Formula  Case  Method  Remark  Transition level above valence band (+2/+1) [eV]  Transition level above valence band (+1/0) [eV]
O66.67Si33.33 glass  interstitial Ni atom, mean over sites  r²SCAN  the same calculation in HSE06 failed its lab check; a learned potential made the glass  1.07  3.65